First-principles data

Br(O) in lithium niobate-type MgTiO3 (1-in-24 replacement) was studied in optB88-vdW, where its total spin magnetic moment of the cell equals 0.999 Bohr magnetons and its max. atomic spin moment m_s equals 0.619 Bohr magnetons.
Ba(Cs) in Al2 Cs2 O7 Sb2 (P-3m1) (1-in-6 replacement) was studied in PBEsol+D3 (remark: doubtful), where its total spin magnetic moment of the cell equals 0.462 Bohr magnetons and its max. atomic spin moment m_s equals 0.060 Bohr magnetons.